DFT results

| crystal | symmetry | case | experiment | functional | remark | result |
|---|---|---|---|---|---|---|
| calcium bismuthide | P-3m1 | - | formation enthalpy -448 kJ/mol (La2O3 type (D5_2), 298 K) | SevenNet-0 (machine-learned potential) | - | formation energy -0.87 eV/atom |
| Mg2TiO5B | Pbam | - | - | r²SCAN+U shifted to the HSE06 gap | - | refractive index at long wavelengths 1.80; electronic permittivity 3.23; refractive index at 589 nm 1.82; birefringence at long wavelengths 0.057; birefringence at 589 nm 0.066; Abbe number 41 |
| V2SnO7 | Pa-3 | - | - | r²SCAN+SOC | - | valence split off energy 0.006 eV; valence spin splitting 0.00 meV; valence spin splitting coefficient α 0.00 eV Å; conduction split off energy 0.012 eV; conduction spin splitting 0.00 meV |
| Co4Pt5 | I4/mmm | - | - | r2SCAN meta-GGA | - | net magnetic moment 1.05 μB/atom |
| ordered PuBr0.5Cl1.5 | C2/m | - | - | r²SCAN+rVV10 | - | net magnetic moment 2.00 μB/atom |
| Ga2Au2YSr | P-3m1 | - | - | r2SCAN meta-GGA | - | shear modulus 36.2 GPa; Young's modulus 92.4 GPa; Poisson ratio 0.28; density 8.57 g/cm³; hydrostatic bulk modulus 65.1 GPa; universal anisotropy index 0.60 |
| AuPdHf | I4mm | - | - | r2SCAN meta-GGA | - | interband ε2 (3 eV) 15; interband ε2 (5 eV) 16 |
| SrZrPd2 | P4/mmm | - | - | MS0 | - | formation energy -0.64 eV/atom |
| CoInI3 | C2/m | using the InMnI3 cell parameters | - | HSE06 hybrid DFT | - | net magnetic moment 0.60 μB/atom |
| WAgCa2O6 | P1 | - | - | r2SCAN meta-GGA | - | Neel temperature 34 K; mean field temperature 47 K; Curie Weiss temperature -25 K; magnon bandwidth 28 meV; fastest magnon speed 17 km/s; slowest magnon speed 3.6 km/s |
| Zr2Sn2S7Se | Pm | sheet, 2 layers | - | HSE06+D3 | - | cleavage energy 0.23 J/m2 |
| AuAgO2 | P21/c | F replacing O (FO) | - | r²SCAN with HSE06 band edges | - | zero phonon line (hole capture at charge 0) 1.13 eV; relaxation energy (hole capture at charge 0) 0.58 eV; mean phonon energy (hole capture at charge 0) 15 meV; lower bound on the Huang Rhys factor (hole capture at charge 0) 37.9; classical barrier to nonradiative capture (hole capture at charge 0) 0.13 eV; emission peak if radiative (hole capture at charge 0) 0.55 eV |
| Cs3AcSb2O8 | P-3m1 | - | - | HSE06 hybrid DFT | - | computed least direct gap 4.57 eV; computed band gap with spin-orbit coupling 4.52 eV; computed least direct gap with spin-orbit coupling 4.52 eV |
| YSrBaSbO6 | I-4 | - | - | HSE06 hybrid DFT | doubtful | hole mass (harmonic mean over directions) 2.398 m_e |
| ordered InP0.8As0.2 | R-3m | - | - | MACE-MPA-0 (machine-learned potential) | - | shear modulus (Hill average) 33.25 GPa; Young's modulus (Hill average) 87.00 GPa; elastic constant C11 119.0 GPa; elastic constant C12 52.71 GPa; elastic constant C13 56.83 GPa; elastic constant C33 109.7 GPa |
| Al3RhNiCoZr3 | P-6 | - | - | r2SCAN meta-GGA | - | site moments (Zr) -0.05 μB; site moments (Co) 0.95 μB; site moments (Rh) -0.04 μB |
| Sn2In3RhLa3 | P-62m | - | - | DFT (PBEsol) | - | volume 25.8 Å³/atom |
| LaGdP2O8 | I-4m2 | - | - | r²SCAN shifted to the HSE06 gap | - | refractive index at long wavelengths 1.69; electronic permittivity 2.86; refractive index at 589 nm 1.70; birefringence at long wavelengths 0.068; birefringence at 589 nm 0.070; Abbe number 85 |
| Co2VZr | Pnma | - | - | r2SCAN meta-GGA | - | field gradient Vzz (Zr) 3.33 ×10²¹ V/m²; field gradient's asymmetry (Zr) 0.25; quadrupole coupling size (Zr) 14.2 MHz; highest NQR line (Zr) 4.20 MHz; field gradient Vzz (V) 1.10 ×10²¹ V/m²; field gradient's asymmetry (V) 0.77 |
| AlGa2Sb3 | I-4m2 | - | - | HSE06 hybrid DFT | - | computed band gap 1.08 eV |
| Ba7PoS6 | R-3 | - | - | HSE06 hybrid DFT | - | computed least direct gap 2.81 eV; computed band gap with spin-orbit coupling 2.22 eV |
| BiInCdMg | Pmmm | -1.6% uniaxial deformation along [001] | - | vdW-DF-C09 | - | density of states within about 0.2 eV of the Fermi level 0.414 states/eV per atom; mean Fermi velocity 9.357 10⁵ m/s |
| Ru3Mo | P63/mmc | - | - | r2SCAN meta-GGA | - | mean linear thermal expansion at 300 K 6.9 ppm/K; mean linear thermal expansion from 300 to 1000 K 7.3 ppm/K; fully quasi harmonic thermal expansion at 300 K 7.2 ppm/K; electrons part of thermal expansion 0.1 ppm/K; mean Gruneisen parameter at 300 K 2.28; thermal pressure at 300 K 6.5 MPa/K |
| Ca7Ge3N2 | Cmmm | - | - | r2SCAN meta-GGA | - | elastic constant (C11) 122 GPa; elastic constant (C12) 25.5 GPa; elastic constant (C13) 25.8 GPa; elastic constant (C22) 85.8 GPa; elastic constant (C23) 25.8 GPa; elastic constant (C33) 125 GPa |
| ordered Ba0.5Sr0.5As | P-62m | conduction-band electrons | - | HSE06+SOC | - | highest power factor over relaxation time (300 K) 21 ×10¹⁰ W/(m K² s); highest power factor over relaxation time (600 K) 50 ×10¹⁰ W/(m K² s); highest power factor over relaxation time (900 K) 75 ×10¹⁰ W/(m K² s) |
| NpAg3Cl7 | Cm | - | - | r²SCAN+rVV10 | - | site moments (Np) 2.88 μB |
| Co3Mn3Sb2O16 | P1 | - | - | r²SCAN+U | - | net magnetic moment 0.00 μB/atom |
| Ga6Ba5F2 | P-3c1 | - | - | r²SCAN+SOC | - | r2SCAN gap with the coupling 0.75 eV |
| Ca2ZnWO6 | I4/m | on the lattice of Sr2ZnWO6 | - | r2SCAN meta-GGA | - | median energy of the optical transitions 7.305 eV |
| GaZnKF6 | Imma | - | - | r2SCAN meta-GGA | - | electron mass (along b) 0.52 m_e; electron mass (along a) 0.53 m_e; electron mass (along c) 0.53 m_e |
| ordered SnSe0.5S1.5 | R-3m | biaxially strained by +2.4% in the (0001) plane | - | r2SCAN meta-GGA | doubtful | mean electronic relative permittivity 6.812; long-wavelength refractive index (mean over directions) 2.610 |
| Y3NS3 | Pnma | - | - | r²SCAN shifted to the HSE06 gap | - | refractive index at long wavelengths 2.48; electronic permittivity 6.15; refractive index at 589 nm 2.63; birefringence at long wavelengths 0.008; birefringence at 589 nm 0.009; onset of direct absorption at 1 per μm 2.86 eV |